Q: What does r²SCAN+rVV10 give for AgInMn2Se4 (space group #121)?
A: The net moment is 0.00 μB/formula unit.

Task: estimate the HSE06 result for NbO3Ra (space group #221).
Answer: magnetic moment 0.26 μB/formula unit